NbMnNi6 (space group P4/mmm, no. 123) / r2SCAN / reflectivity at 450 nm 65 % / reflectivity at 550 nm 64 % / reflectivity at 633 nm 62 % / reflectivity at 650 nm 62 %
LaRh3Cu2 (space group P6/mmm) / r2SCAN / reflectivity at 450 nm 57 % / reflectivity at 550 nm 63 % / reflectivity at 633 nm 66 % / reflectivity at 650 nm 66 %
Pd3GaSb (space group P2_1/m, no. 11) / r2SCAN / reflectivity at 450 nm 51 % / reflectivity at 550 nm 56 % / reflectivity at 633 nm 60 % / reflectivity at 650 nm 61 %
ZrAu6Ga (space group C2/m) / r2SCAN / reflectivity at 450 nm 57 % / reflectivity at 550 nm 58 % / reflectivity at 633 nm 63 % / reflectivity at 650 nm 64 %
LaMg2Cu2 (space group C2/m, no. 12) / r2SCAN / reflectivity at 450 nm 54 % / reflectivity at 550 nm 63 % / reflectivity at 633 nm 65 % / reflectivity at 650 nm 65 %
YRhP (space group I4_1md, no. 109) / r2SCAN / reflectivity at 450 nm 48 % / reflectivity at 550 nm 53 % / reflectivity at 633 nm 51 % / reflectivity at 650 nm 52 %
KCu4As2 (space group R-3m, no. 166) / r2SCAN / reflectivity at 450 nm 43 % / reflectivity at 550 nm 39 % / reflectivity at 633 nm 38 % / reflectivity at 650 nm 38 %
YAu7Al5 (space group Imm2) / r2SCAN / reflectivity at 450 nm 61 % / reflectivity at 550 nm 67 % / reflectivity at 633 nm 68 % / reflectivity at 650 nm 69 %
ScAlGe (space group Cmcm, no. 63) / r2SCAN / reflectivity at 450 nm 51 % / reflectivity at 550 nm 53 % / reflectivity at 633 nm 54 % / reflectivity at 650 nm 55 %
Hf2Fe3Ru (space group P6_3/mmc, no. 194) / r2SCAN / reflectivity at 450 nm 56 % / reflectivity at 550 nm 58 % / reflectivity at 633 nm 60 % / reflectivity at 650 nm 61 %
Mg4Pt5Cu (space group P4/mmm) / r2SCAN / reflectivity at 450 nm 59 % / reflectivity at 550 nm 60 % / reflectivity at 633 nm 62 % / reflectivity at 650 nm 62 %
Sr4CrNb3O12 (space group Im-3m, no. 229) / r²SCAN+U / reflectivity at 450 nm 14 % / reflectivity at 550 nm 9 % / reflectivity at 633 nm 5 % / reflectivity at 650 nm 4 %
VCoRuIr (space group Pmmm, no. 47) / r2SCAN / reflectivity at 450 nm 69 % / reflectivity at 550 nm 70 % / reflectivity at 633 nm 69 % / reflectivity at 650 nm 69 %
Ba3Zn2Sn3 (space group Cmcm) / r2SCAN / reflectivity at 450 nm 56 % / reflectivity at 550 nm 55 % / reflectivity at 633 nm 53 % / reflectivity at 650 nm 53 %
Hf3Co2Rh (space group P4/mmm, no. 123) / r2SCAN / reflectivity at 450 nm 43 % / reflectivity at 550 nm 42 % / reflectivity at 633 nm 42 % / reflectivity at 650 nm 42 %